Simulation summary

formula & symmetry & case & functional & remark & result \\
\hline
amorphous Ge₁₁Sb₂₅Se₆₄ & - & - & r²SCAN+rVV10 & a learned potential made the glass & average Ge Born effective charge Z* 2.57 e; average Sb Born effective charge Z* 2.98 e; average Se Born effective charge Z* -1.60 e \\
ordered MgSe₀.₅S₀.₅ & R3̄m & F substitutional on S, in the growth that favours it most & r²SCAN with HSE06 band edges & - & energy of formation for net charge +1 with the electron chemical potential at the VBM -0.97 eV; energy of formation for net charge 0 with the electron chemical potential at the VBM 1.87 eV; energy of formation for net charge -1 with the electron chemical potential at the VBM 4.83 eV \\
Bi₆HfO₈(PO₄)₂ & C2 & Bi-on-Hf antisite defect & HSE06 & - & (-/3-) level relative to the valence band maximum 4.01 eV; (-/3-) level's depth below the conduction band minimum 0.10 eV \\
Ca₈Mg₂Au & C2/m & - & r2SCAN & - & Mg-site V_zz -0.50 ×10²¹ V/m²; EFG asymmetry parameter η at the Mg site 0.32; absolute value of eQV_zz/h at the magnesium nucleus 2.38 MHz; highest Mg NQR frequency 0.701 MHz \\
Cr4SnS8 & F-43m & at 300 K & r2SCAN & - & lattice thermal conductivity 14 W/(m·K); k_L (no isotope scattering) 15 W/(m·K); lattice thermal conductivity at a grain size of 100 nm 6.1 W/(m·K); lattice contribution to the thermal diffusivity 7.7 mm²/s; isochoric heat capacity per unit volume 1.86 MJ/(m³ K); heat-capacity-weighted mean anharmonic linewidth relative to frequency (%) 0.54 \\
MgZn₂S₃ & P6₃mc & - & PBEsol & - & lowest Γ-point phonon frequency excluding acoustic modes (imaginary reported as negative) 33.24 cm-1; average κ_L at 300 K 15.50 W/(m·K); κ_L (⊥ c, 300 K) 17.71 W/(m·K); c-axis lattice thermal conductivity at 300 K 11.07 W/(m·K); mean phonon thermal conductivity κ_ph at 300 K, excluding phonon-isotope scattering 16.17 W/(m·K) \\
CuZr₂Sb₃ & P4̄m2 & - & HSE06 & doubtful: it includes the strain energy of another functional's geometry & ΔH_f -0.6 eV per atom \\
SrScZn₂Ga₂ & P3̄m1 & - & r2SCAN & - & strontium 4d density of states at the Fermi energy per eV per strontium atom 0.53; scandium 3d density of states at the Fermi energy per eV per scandium atom 0.59; zinc 3d density of states at the Fermi energy per eV per zinc atom 0.016; gallium 4s density of states at the Fermi energy per eV per gallium atom 0.015; gallium 4p density of states at the Fermi energy per eV per gallium atom 0.42 \\